First-principles data

We ran DFT (r2SCAN) on CaZr4Zn5 in P4/mmm, tetragonal and found that its Fermi-level DOS projected onto Ca 3d orbitals (per eV per Ca atom) is 0.33, its Fermi-level DOS projected onto Zr 4d orbitals (per eV per Zr atom) is 0.39 and its Fermi-level DOS projected onto Zn 3d orbitals (per eV per Zn atom) is 0.006.
We ran r²SCAN+rVV10 on a random solid solution of ZrS1.519Te0.481 in P-3m1, trigonal and found that its formation energy per atom is -1.60 eV atom⁻¹.
When the (100) surface of SrZnOTe in Cmc21 (10.6 Å film) is calculated with DFT (PBEsol), the surface energy σ is 0.53 J/m².
We ran r²SCAN+rVV10 on Li2PaSnCl8 in P-1, triclinic and found that its cell volume per atom is 27.1 Å³/atom.